Hf2PdSb (P2_1/m, No. 11) by r2SCAN → E_above_hull 80 meV/atom, cohesion energy 5.43 eV atom⁻¹, electronic density of states at the Fermi level N(E_F) 0.55 per eV per atom, bare Sommerfeld coefficient 5.20 mJ/(mol K²), D_calc 11.75 g/cc, ΔH_f (incl. SOC) -0.592 eV atom⁻¹
CsCdZnF6 (Imma, No. 74) by r2SCAN → E_above_hull 22 meV/atom, cohesion energy 3.34 eV atom⁻¹, electronic density of states at the Fermi level N(E_F) 0.25 per eV per atom, bare Sommerfeld coefficient 5.31 mJ/(mol K²), D_calc 4.63 g/cc
α-magnesium sulfate (MgSO4) by r2SCAN → phonon entropy at 50 K 3.0 J/(mol K), phonon entropy at 100 K 17.4 J/(mol K), phonon entropy at 200 K 54.0 J/(mol K), phonon entropy at 298 K 87.0 J/(mol K), phonon entropy at 600 K 165.6 J/(mol K), phonon entropy at 1000 K 234.0 J/(mol K) [experiment: MgSO4 (orthorhombic): standard entropy = 91.6 J/(mol K) (298 K)]
TiAl3-type VPd3 by r2SCAN → E_above_hull 0.0 meV/atom, cohesion energy 4.52 eV atom⁻¹, electronic density of states at the Fermi level N(E_F) 0.72 per eV per atom, bare Sommerfeld coefficient 6.84 mJ/(mol K²), D_calc 10.6 g/cc